DFT results

* Rb3Y3PuO8 (#166): r2SCAN+U site-resolved magnetic moment (Pu) 3.56 Bohr magnetons
* CdCN2 (#166): r2SCAN meta-GGA density ρ 4.755 g/cm^3, mean NN distance 1.517 Å, mean Cd–neighbor distance (6 nearest neighbors) 2.378 Å
* C15H26O3S (#1): r2SCAN+rVV10 elastic modulus c11 20.4 GPa, elastic modulus c12 7.5 GPa, elastic modulus c13 7.1 GPa, elastic modulus c22 20.6 GPa, elastic modulus c23 6.5 GPa, elastic modulus c33 26.6 GPa
* V5Ge3 (#193): r2SCAN meta-GGA DOS at E_F 0.69 per eV per atom
* Hf3ZnC2 (#194): r2SCAN meta-GGA shear modulus of elasticity 104 GPa, elastic modulus (E) 254 GPa
* NbRu2Al (Fm-3m), -1.6% uniaxial strain along [001]: r2SCAN meta-GGA (remark: without LO-TO splitting) highest optical phonon frequency at Γ 321 1/cm
* Mg3Pd3Ga (#166): r2SCAN meta-GGA (remark: metallic, and in good metals electrons carry most of the heat) Pugh's ratio B/G 3.23, v_l 4.61 km s⁻¹, transverse acoustic velocity 2.16 km s⁻¹, average sound velocity 2.43 km s⁻¹, Θ_D 281 K, κ_L,min 0.75 W/(m·K)
* FeTiO3 (#1): r2SCAN+U splitting between the top valence band and the next same-spin band 0.01 eV
* KIn4S5Cl (#11): r2SCAN meta-GGA average QTAIM atomic volume of K 20.9 Å3, average QTAIM atomic volume of In 18.3 Å3, average QTAIM atomic volume of S 28.9 Å3, average QTAIM atomic volume of Cl 29.4 Å3
* DyRu2Ge2 (#139): r2SCAN meta-GGA dν/dP of the highest-wavenumber mode 2.8 cm-1/GPa, −∂ln ν/∂ln V for the topmost phonon mode 1.38, minimum mode Grüneisen parameter for frequencies at or above 50 cm-1 0.5, modulus of volume elasticity 148 GPa
* Na5GeP3 (#14): r2SCAN meta-GGA shear modulus of elasticity 18.3 GPa, elastic modulus (E) 46.3 GPa, Poisson's ratio σ 0.26, density ρ 2.42 g/cm^3, bulk modulus 32.5 GPa, elastic anisotropy (universal index) 0.38
* NiRh4ZnAl2 (#123): r2SCAN meta-GGA average QTAIM charge of Ni 0.28 e, average QTAIM charge of Rh -1.19 e, average QTAIM charge of Zn 0.47 e, average QTAIM charge of Al 2.02 e
* Ba4Te3Br2 (#12): r2SCAN+rVV10 computed minimum vertical band gap in the presence of SOC 2.44 eV
* Ca2FeNbO6 (#14), for T = 600 K: r2SCAN+U cutoff frequency for 50% of the phonon heat transport in 100 nm grains 94 1/cm, cutoff frequency for 90% of the phonon heat transport in 100 nm grains 288 1/cm
* VMoSe4 (#187): r2SCAN+rVV10 J_s 0.094 T
* Ru2Rh3Pt3 (Immm): r2SCAN meta-GGA average QTAIM charge of Ru 0.30 e, average QTAIM charge of Rh 0.10 e, average QTAIM charge of Pt -0.30 e